La2CoAlO6 (R-3); r²SCAN+U; phonon entropy S_ph(50 K) 10 J/(mol K); phonon entropy S_ph(100 K) 43 J/(mol K); phonon entropy S_ph(200 K) 120 J/(mol K); phonon entropy S_ph(298 K) 188 J/(mol K); phonon entropy S_ph(600 K) 338 J/(mol K); phonon entropy S_ph(1000 K) 459 J/(mol K)
ErNiGa (Pnma); r2SCAN; ΔE_hull 0.0 meV/atom; Fermi-level density of states 0.55 per eV per atom; Sommerfeld constant without mass enhancement 3.87 mJ/(mol K²); mass density 9.51 g/cm³
Mn4AuGeC2 (P-6m2); r2SCAN; ΔE_hull 125 meV/atom; cohesive energy E_c 4.51 eV per atom; Fermi-level density of states 0.44 per eV per atom; Sommerfeld constant without mass enhancement 8.24 mJ/(mol K²); mass density 9.12 g/cm³; DFT+SOC formation energy -0.080 eV per atom
LiIO3 (Pnma); r²SCAN, harmonic, at constant volume; constant-volume heat capacity at 298 K (r2SCAN, harmonic approximation) 97.5 J/(mol K); vs measured: LiIO3 (hexagonal, P63): heat capacity = 106 J/(mol K)